Formula  Method  Remark  RI at 633 nm
amorphous Al38In36Sn26 oxide  r2SCAN with HSE06's shift  a learned potential made the glass  1.939